DFT results

According to r2SCAN, rhombohedral Cu3Te3Tl [R-3, no. 148] has a crystal density of 6.97 g/cm³, a formation energy ΔE_cp relative to the most competing phases of 31 meV atom⁻¹, a cohesive energy of 3.08 eV atom⁻¹ and a DOS at E_F of 0.67 per eV per atom.

At the r2SCAN level, InAlO [P1] shows a crystal density of 5.43 g/cm³, a cohesive energy of 4.72 eV atom⁻¹ and a DOS at E_F of 0.20 per eV per atom.

At the r²SCAN+rVV10 level, triclinic O5Sc2Sn [P-1, no. 2] shows a crystal density of 5.17 g/cm³, a formation energy ΔE_cp relative to the most competing phases of 44 meV atom⁻¹ and a cohesive energy of 6.40 eV atom⁻¹.

According to r²SCAN+rVV10, anti-K2NiF4-type As2Ca4O has a crystal density of 3.46 g/cm³ and a cohesive energy of 4.53 eV atom⁻¹.

At the r²SCAN+rVV10 level, Pb(NH3)2Br2 [C2/m] shows a crystal density of 3.65 g/cm³.

At the r²SCAN+rVV10 level, BaBiF5 [C2/c] shows a crystal density of 6.72 g/cm³, a formation energy ΔE_cp relative to the most competing phases of 15 meV atom⁻¹ and a cohesive energy of 4.68 eV atom⁻¹.

At the r2SCAN level, orthorhombic FeSi2Ta [Immm, no. 71] shows a crystal density of 9.41 g/cm³, a formation energy ΔE_cp relative to the most competing phases of 25 meV atom⁻¹, a cohesive energy of 5.92 eV atom⁻¹ and a DOS at E_F of 0.36 per eV per atom.

At the r2SCAN level, orthorhombic BiCo2Mn4 [Cmcm, no. 63] shows a crystal density of 7.84 g/cm³, a formation energy ΔE_cp relative to the most competing phases of 131 meV atom⁻¹, a cohesive energy of 3.59 eV atom⁻¹ and a DOS at E_F of 0.40 per eV per atom.